Calculated properties

orthorhombic Al2 Cu1 Ga1 in Cmcm; r2SCAN+rVV10; cell volume V: 247.1 Å³; number of atoms in the cell: 16; volume per atom: 15.44 Å³
orthorhombic As1 Cs2 Sb1 in Imm2; r2SCAN+rVV10; volume of the unit cell: 324.9 Å³; number of formula units Z: 2
Ti6Ni4InGa in I4/mmm; DFT-r2SCAN; unit cell volume: 352.6 Å³; number of formula units Z: 2
rhombohedral F1 Lu1 S1 in R-3m; DFT-r2SCAN; volume of the conventional unit cell (hexagonal axes): 330.1 Å³; number of formula units Z: 6
trigonal Co1 Mn1 in P-3m1; MACE-MPA-0 (machine-learned potential); unit cell volume: 42.91 Å³; number of formula units Z: 2
cubic B1 In3 P4 in P-43m; PBE+D3; cell volume: 175.3 Å³; number of formula units Z: 1
trigonal Sc1 Se2 Y1 in P-3m1; DFT-r2SCAN; unit cell volume (Z = 1): 89.96 Å³; volume per atom: 22.49 Å³
monoclinic Mo3 N4 V1 in P2/m; PET-MAD-S 1.6 (machine-learned potential); unit cell volume (Z = 1): 77.68 Å³
A15 Nb3Ga in Pm-3n; DFT-PBE; unit cell volume (8 atoms): 138.8 Å³
monoclinic Hf1 O7 Ti1 Y2 in Cm; DFT-PBEsol; unit cell volume (Z = 2): 335.4 Å³
CuCoS2 in P21/m; DFT-PBEsol; unit-cell volume (8 atoms): 124.1 Å³
cubic Fe1 La1 O3 in Pm-3m; DFT-PBEsol; volume of the unit cell (5 atoms): 55.70 Å³
monoclinic Hf1 N2 Zn1 in P2/m; DFT-r2SCAN; unit cell volume (Z = 2): 97.12 Å³
tetragonal Mn3 Nb2 Sc1 in P4/mmm; DFT-r2SCAN; unit cell volume: 103.3 Å³; number of formula units Z: 1
rhombohedral Al1 Si1 Te1 in R-3m; DFT-r2SCAN; unit-cell volume (hexagonal axes): 504.2 Å³; number of atoms in the cell: 18
Ti2Ni in I4/mmm; DFT (LDA); unit-cell volume (Z = 2): 81.82 Å³; volume per atom: 13.64 Å³
orthorhombic Au3 Ca2 Ga2 in Cmcm; DFT-PBEsol; conventional cell volume: 587.4 Å³; number of formula units Z: 4
cubic Bi1 Co1 Ti1 in F-43m; PET-OMat-S (machine-learned potential); unit cell volume: 219.5 Å³; number of atoms in the cell: 12
monoclinic Bi1 Cs4 N4 Sb3 in Cm; DFT-PBEsol; cell volume V (Z = 2): 857.9 Å³
hexagonal Al1 Sc3 in P63/mmc; vdW-DF-cx; volume of the conventional unit cell: 168.3 Å³; number of formula units Z: 2
tetragonal Al4 Ir3 Pt1 in P4/mmm; DFT-PBEsol; cell volume (8 atoms): 109.2 Å³
hexagonal Ca5 Ir3 O6 S6 in P-62m; DFT-HSE06 (remark: doubtful); unit cell volume: 346.9 Å³; number of atoms in the cell: 20
hexagonal Au1 Rb1 Te1 in P63/mmc; DFT-PBEsol; unit-cell volume (Z = 2): 197.5 Å³; volume per atom: 32.92 Å³
orthorhombic In3 O2 Y7 in Cmmm; DFT-r2SCAN; unit cell volume: 546.5 Å³; number of formula units Z: 2
monoclinic Os1 P3 Ru2 Ti3 in Cm; r2SCAN+rVV10; unit cell volume (Z = 4): 488.2 Å³
tetragonal Cu3 Ga1 Sn4 Sr2 in P-4m2; DFT-r2SCAN; cell volume V (Z = 1): 227.4 Å³
Li3Ca3Zn2P2 in R3m; DFT-PBE; conventional cell volume (hexagonal axes, Z = 3): 612.6 Å³
hexagonal Pb1 Te1 in P63/mmc; r2SCAN+rVV10; conventional cell volume (Z = 2): 138.8 Å³
triclinic Cd4 S1 Se1 Sn4 Te6 in P-1; PET-MAD-S 1.6 (machine-learned potential); volume of the unit cell: 457.7 Å³; number of atoms in the cell: 16
hexagonal Hg1 Se2 Zn1 in P63mc; DFT-PBEsol; cell volume: 203.7 Å³; number of formula units Z: 2
monoclinic Fe1 O8 Re2 in C2/m; r2SCAN+U; unit-cell volume (Z = 2): 360.8 Å³
trigonal S3 Se1 Ti2 in P3m1; vdW-DF2; volume of the conventional unit cell: 131.9 Å³; number of atoms in the cell: 6